DFT results

## triclinic BaCoV₃O₁₀ (No. 2)
DFT (r2SCAN) results
total magnetic moment: 0.00 μB per formula unit